{"formula": "LaZnAsSe", "sg": "R-3m", "xc": "r2SCAN+rVV10", "theoretical 1L band gap [eV]": 0.62}